r²SCAN+rVV10 run on a-B-N-H-Si (27 at.% N, 21 at.% H and 16 at.% Si, balance B, 2.786 g/cm3) (remark: a learned potential made the glass) finished: modulus of elasticity in tension = 298.190 GPa, average coordination number = 4.215, mean bond length ⟨d⟩ = 1.723 Å, energy of formation ΔE_f = -0.331 eV atom⁻¹, pressure (−Tr(σ)/3) = 13.340 GPa
rSCAN run on Y2ZnSb (space group Amm2) (remark: doubtful: it includes the strain energy of another functional's geometry) finished: enthalpy of formation = -0.86 eV atom⁻¹
r²SCAN+rVV10 run on C₈H₁₁NO₇ (space group P-1) finished: principal EFG component V_zz at the N site = 0.35 ×10²¹ V/m², EFG asymmetry parameter η at the N site = 0.94, magnitude of the N quadrupole coupling constant = 0.174 MHz, highest nuclear quadrupole resonance frequency of nitrogen = 0.171 MHz
HSE06+D3(BJ) run on NiTe (space group R3m), sheet, 2 layers finished: WF = 4.93 eV